DFT results

| crystal | symmetry | system | theory | remark | result |
|---|---|---|---|---|---|
| cubic Rb3AuO(110)/orthorhombic ZnAs(010) interface | - | - | r²SCAN+rVV10 | - | work of interfacial separation 0.37 J/m^2; shortest nearest-neighbor distance across the interface 3.45 Å |
| ZnB2S4O16 | P21/c | - | r2SCAN | - | magnitude of CQ(B) 0.470 MHz; highest zero-field quadrupole resonance frequency of the B nuclei 0.248 MHz |
| MgSc2HfN4 | P2/m | - | r²SCAN + SOC | The undoped crystal's own electrons and holes change the coefficient by 10 μV/K or more up to 10¹⁸ per cm³ at 300 K, up to 10²⁰ at 600 K and up to 10²⁰ at 900 K, and the second set's often at heavier doping and lower temperature too. Those values, of which some even have their sign reversed, hang on the gap, and on giving electrons and holes the same relaxation time. r2SCAN usually makes a gap too narrow. HSE06 gives these bands a gap of 0.72 eV | intrinsic thermopower along the most conductive direction at 300 K -237 μV/K; intrinsic thermopower along the most conductive direction at 600 K -168 μV/K; intrinsic thermopower along the most conductive direction at 900 K -143 μV/K; undoped Seebeck coefficient along the second-best conducting direction at 300 K -253 μV/K; undoped Seebeck coefficient along the second-best conducting direction at 600 K -169 μV/K; undoped Seebeck coefficient along the second-best conducting direction at 900 K -145 μV/K |
| Pr8Ni4O17 | C2 | - | r²SCAN+U | 4f moments left out; the magnetic order is undecided | largest local moment 1.53 Bohr magnetons; magnetisation μ0M 0.19 T; E(lowest non-FM order) − E(FM) -1 meV per magnetic atom |
| WMoSeS3 | P3m1 | calculated at 600 K | r²SCAN+rVV10 | - | median mean free path of heat-carrying phonons 110 nm; median velocity of the phonons responsible for heat conduction 3.0 km/s; median phonon scattering time for heat-carrying modes 26 ps |
| LaNi2Si3 | I4/mmm | - | r2SCAN | - | Si 3p PDOS per atom integrated over occupied states 2.9; barycentre of the filled part of the Si 3p band referenced to the Fermi energy -3.40 eV |
| 49.3In2O3–50.7SnO2 glass (mol%) | - | - | r²SCAN+rVV10 | a learned potential made the glass | density (d) 6.731 g cm⁻³; Young's modulus 107.515 GPa; average cation coordination number 5.683; average bond distance 2.126 Å; energy of formation ΔEf -1.775 eV atom⁻¹ |
| BaSr2As2 (barium strontium arsenide) | P-3m1 | calculated at 300 K | r²SCAN+rVV10 | - | phonon thermal conductivity (κph) 2.2 W/(m·K); phonon thermal conductivity of the isotopically pure crystal 2.2 W/(m·K); κ_lat (grain size 100 nm) 1.6 W/(m·K); phonon thermal diffusivity 1.9 mm²/s; volumetric specific heat at constant volume 1.13 MJ/(m³ K); heat-capacity-weighted mean anharmonic linewidth relative to frequency (%) 2.5 |
| Li2CuN | Pnma | - | r2SCAN | - | distance to the convex hull 0.0 meV per atom; atomisation energy per atom 3.33 eV atom⁻¹; theoretical density 3.57 g cm⁻³ |
| Ti-Fe-Co-Ga compound TiFeCoGa | F-43m | valence-band holes | r²SCAN + SOC | The undoped crystal's own electrons and holes change the coefficient by 10 μV/K or more up to 10¹⁹ per cm³ at 300 K, up to 10²⁰ at 600 K and up to 10²⁰ at 900 K, and the second set's often at heavier doping and lower temperature too. Those values hang on the gap, and on giving electrons and holes the same relaxation time. HSE06 gives these bands a gap of 1.01 eV | thermoelectric power (TEP) at 300 K with doping of 1e+18 per cubic centimetre 46 μV/K; thermoelectric power (TEP) at 300 K with doping of 1e+19 per cubic centimetre 97 μV/K; thermoelectric power (TEP) at 300 K with doping of 1e+20 per cubic centimetre 99 μV/K; thermoelectric power (TEP) at 300 K with doping of 1e+21 per cubic centimetre 25 μV/K |
| Ca2MnAlO6 (calcium manganese aluminum oxide) | P21/c | - | r²SCAN+U | - | Ca 3d PDOS at EF (states/eV/Ca atom) 0.042; Mn 3d PDOS at EF (states/eV/Mn atom) 0.016; Al 3p PDOS at EF (states/eV/Al atom) 0.008; O 2p PDOS at EF (states/eV/O atom) 0.47 |
| Rb2Zr(AsO4)2 | P-3 | - | r2SCAN | - | As 4p PDOS per atom integrated over occupied states 1.2; mean energy of the filled arsenic 4p states measured from the valence band edge -4.12 eV; O 2p PDOS per atom integrated over occupied states 5.0; mean energy of the filled oxygen 2p states measured from the valence band edge -1.74 eV |
| Ge20Se42Te38 glass | - | - | r²SCAN+rVV10 | a learned potential made the glass; this method failed its lab check; its conductivities tend to be low | diffuson thermal conductivity (Allen-Feldman) at 300 K 0.126 W/(m·K); coefficient of thermal diffusivity at 300 K 0.104 mm²/s |
| ordered Hg0.25Cd0.75Te | P-4m2 | - | r²SCAN+rVV10 | - | C11 65.0 GPa; C12 25.9 GPa; C13 37.6 GPa; C33 53.1 GPa; C44 19.5 GPa; C66 7.8 GPa |
| CaMn3Cl8 (calcium manganese chloride) | R-3m | - | r²SCAN+U+rVV10 | - | electron mass m* in the basal (ab) plane 1.6 mₑ |
| Tl3CeSb2Se6 | C2/m | - | r²SCAN+rVV10 | - | electric field gradient Vzz at Sb -2.07 ×10²¹ V/m²; Sb quadrupolar asymmetry parameter ηQ 0.26; magnitude of CQ(Sb) 27.2 MHz; highest zero-field quadrupole resonance frequency of the Sb nuclei 8.05 MHz |